- Tl2Fe2USe4 in C2/m: HSE06 calculated energy gap for one spin direction 1.95 eV
- BaAgRu2O8 in C2/m: HSE06 calculated energy gap for one spin direction 2.21 eV
- Ba3Lu2O7 in I4/mmm: HSE06 calculated energy gap for one spin direction 5.70 eV
- BiFeIrO6 in P-31c: HSE06 calculated energy gap for one spin direction 1.12 eV
- Pa2SbN2 in I4/mmm: HSE06 calculated energy gap for one spin direction 0.44 eV
- MnScZr2S6 in R3: HSE06 calculated energy gap for one spin direction 2.21 eV
- Rb2Zn3AcF12 in R-3m: HSE06 calculated energy gap for one spin direction 7.65 eV
- NiAs-type CrSe: HSE06 calculated energy gap for one spin direction 2.90 eV
- Cu6FeGeS8 in F-43m: HSE06 calculated energy gap for one spin direction 1.90 eV
- KBr2Cl4 in I-42d: HSE06 calculated energy gap for one spin direction 3.92 eV
- TlNiPuS3 in Cmcm: HSE06 calculated energy gap for one spin direction 3.46 eV
- NaPb2OsO6 in P21/c: HSE06 calculated energy gap for one spin direction 1.13 eV
- Rb2CaV3F12 in R-3m: HSE06 calculated energy gap for one spin direction 8.81 eV
- NaMgHg2F8 in C2/m: HSE06 calculated energy gap for one spin direction 4.65 eV
- Ga2Al3O8 in C2/m: HSE06 calculated energy gap for one spin direction 5.97 eV